DFT results

Compound & Symmetry & Case & Theory & Remark & Result & experiment \\
\hline
61HfO₂–39SiO₂ glass (mol%) & - & - & r²SCAN+rVV10 & a learned potential made the glass & ρ 6.662 g/cm³; elastic modulus 116.363 GPa; mean cation coordination number 5.380; average distance between bonded atoms 1.963 Å; formation energy -3.396 eV per atom & - \\
Cu₂Zn₃ & Fdd2 & - & r2SCAN meta-GGA & - & mass density 8.40 g/cm³ & - \\
Ge3Se4 & P212121 & - & r²SCAN+rVV10 & - & mass density 4.89 g/cm³; cohesive energy 3.47 eV per atom & - \\
InAlN₂ & Pmc2₁ & - & r2SCAN meta-GGA & - & mass density 5.52 g/cm³; decomposition energy (negative if stable) 39 meV per atom; cohesive energy 4.72 eV per atom & - \\
amorphous Si50P22B17Zr11 oxide & - & - & r²SCAN+rVV10 & a learned potential made the glass & ρ 2.590 g/cm³; elastic modulus 59.173 GPa; mean cation coordination number 4.056; average distance between bonded atoms 1.638 Å; formation energy -2.812 eV per atom & - \\
NdFe₄B₄ & P4₂/n & - & r2SCAN meta-GGA & - & mass density 6.98 g/cm³; decomposition energy (negative if stable) 47 meV per atom; DOS at the Fermi level 0.42 per eV per atom & - \\
V16PSe15 & Cm & - & r2SCAN meta-GGA & - & mass density 5.80 g/cm³; decomposition energy (negative if stable) 22 meV per atom; cohesive energy 4.65 eV per atom & - \\
BiVO₄ & P2₁/m & - & r2SCAN meta-GGA & - & mass density 6.68 g/cm³; decomposition energy (negative if stable) 79 meV per atom; cohesive energy 5.09 eV per atom & BiVO4 (pucherite, Pbcn): density 6.63 g/cm³ (calculated from unit cell, X-ray) \\
Sc₆WO₁₂ & R3̄ & - & r2SCAN meta-GGA & - & mass density 3.84 g/cm³; cohesive energy 6.72 eV per atom & - \\
Au₅In₂ & C2/c & - & r2SCAN meta-GGA & - & mass density 15.3 g/cm³ & - \\
Dy₂O₃ & Ia3̄ & - & r2SCAN meta-GGA & - & mass density 8.33 g/cm³; decomposition energy (negative if stable) -614 meV per atom & density 8.17 g/cm³ (cubic, theoretical density) \\
ThTl₃ & Pm3̄m & - & r2SCAN meta-GGA & - & mass density 12.66 g/cm³; decomposition energy (negative if stable) -62 meV per atom; cohesive energy 3.28 eV per atom; DOS at the Fermi level 0.62 per eV per atom & density 13.11 g/cm³ (L12, 298 K, X-ray powder diffraction) \\
Ba8Cu3Au3Zn2 & Fmm2 & Fmm2 order with 25% unlike pairs & r2SCAN meta-GGA & - & mass density 6.140 g/cm³; average nearest-neighbour interatomic distance 2.999 Å; length of lattice vector a 9.292 Å; lattice parameter b 9.305 Å; lattice parameter c 25.16 Å & - \\
MnNi6Be3Si2 & P4/nmm & - & revTPSS & - & mass density 6.84 g/cm³; DOS at the Fermi level 0.52 per eV per atom & - \\
Ag₂ZnSnTeSe₃ & Cm & - & r²SCAN+rVV10 & - & mass density 5.83 g/cm³; decomposition energy (negative if stable) 62 meV per atom; cohesive energy 3.10 eV per atom; DOS at the Fermi level 0.00 per eV per atom & - \\
ZrSnPt₂Se₈ & P1 & - & r²SCAN+rVV10 & - & mass density 7.110 g/cm³; average nearest-neighbour interatomic distance 2.556 Å; length of lattice vector a 7.106 Å; lattice parameter b 7.115 Å; lattice parameter c 13.22 Å & - \\
NiPt2Si6 & Immm & - & r2SCAN meta-GGA & - & mass density 7.59 g/cm³; decomposition energy (negative if stable) 37 meV per atom; cohesive energy 5.28 eV per atom; DOS at the Fermi level 0.25 per eV per atom & - \\
PdS₂O₇ & P6₃/m & - & vdW-DF-cx & - & mass density 2.30 g/cm³; decomposition energy (negative if stable) 30 meV per atom & - \\
Pb₂HgS₃ & I4/mmm & - & r2SCAN meta-GGA & - & mass density 7.726 g/cm³; average nearest-neighbour interatomic distance 2.632 Å; length of lattice vector a 4.229 Å; lattice parameter c 17.09 Å; mean bond length between the Hg site and its 6 nearest neighbours 2.846 Å & - \\
amorphous Sn45Al28In27 oxide & - & - & r²SCAN+rVV10 & a learned potential made the glass & ρ 5.904 g/cm³; elastic modulus 129.533 GPa; mean cation coordination number 5.514; average distance between bonded atoms 2.031 Å; formation energy -2.126 eV per atom & - \\
WRe8Ir & Amm2 & - & r2SCAN meta-GGA & - & mass density 21.01 g/cm³; decomposition energy (negative if stable) 73 meV per atom; cohesive energy 7.58 eV per atom; DOS at the Fermi level 0.76 per eV per atom & - \\
YFeB & P4/nmm & - & r²SCAN+rVV10 & - & mass density 5.47 g/cm³ & - \\
NiAlCr₄Te₈ & F4̄3m & - & r2SCAN meta-GGA & - & mass density 6.05 g/cm³; decomposition energy (negative if stable) 40 meV per atom; cohesive energy 3.30 eV per atom; DOS at the Fermi level 0.50 per eV per atom & - \\
Mg₃CrN₄ & P4̄3m & - & r²SCAN+rVV10 & - & mass density 3.16 g/cm³; cohesive energy 4.39 eV per atom & - \\
Sr2MgWO6 & I4/m & - & r2SCAN meta-GGA & - & mass density 6.44 g/cm³ & - \\
Al₀.₅₆Hf₀.₄₄O₀.₇₇₂N₀.₆₃₂ glass & - & - & r²SCAN+rVV10 & a learned potential made the glass & ρ 6.75 g/cm³ & - \\
Bi2Si2O7 & C2/m & - & r2SCAN meta-GGA & elastically unstable & mass density 6.38 g/cm³ & - \\
Sr7NiSn8O24 & P4mm & - & r²SCANh & - & mass density 6.32 g/cm³; decomposition energy (negative if stable) 58 meV per atom & - \\
Ca₃MoO₅ & P1̄ & - & r2SCAN meta-GGA & - & mass density 4.02 g/cm³; decomposition energy (negative if stable) 110 meV per atom; cohesive energy 5.69 eV per atom & - \\
MnN₂ & Fd3̄m & - & r2SCAN meta-GGA & - & mass density 2.36 g/cm³; cohesive energy 3.85 eV per atom; DOS at the Fermi level 0.407 per eV per atom & - \\
Bi₃Se₂S & P3̄m1 & - & r²SCAN+D4 & - & mass density 7.65 g/cm³; decomposition energy (negative if stable) 28 meV per atom; DOS at the Fermi level 0.06 per eV per atom & - \\
Ge8H24N6NiO4 & P-1 & - & rVV10 & - & mass density 2.566 g/cm³; average nearest-neighbour interatomic distance 1.398 Å; length of lattice vector a 6.366 Å; lattice parameter b 8.872 Å; lattice parameter c 10.08 Å; average Ge-site bond length (first coordination sphere) 1.545 Å & - \\